[HSE06] ordered In0.8Ga0.2N (space group No. 82): conventional cell volume (20 atoms) = 291.6 Å³
[r²SCAN] SnSi2Ge3 (space group Imm2): unit cell volume (12 atoms) = 281.8 Å³